Calculated properties

## Sr4CoTaO8 (space group No. 65)
r2SCAN+U results
remark: without LO-TO splitting
highest-frequency Γ mode without LO–TO splitting: 867 cm⁻¹